Computed values

crystal	space group	theory	remark	result
monoclinic Ag2CaSiSSe3	#8	DFT (r2SCAN)	without LO-TO splitting	highest optical phonon frequency at Γ 488 cm⁻¹
UBrF2	Cmcm	r²SCAN+U	-	electron effective mass along the a axis 3.4 m₀; electron mass parallel to the b-axis 7.1 m₀; c-axis electron effective mass 9.8 m₀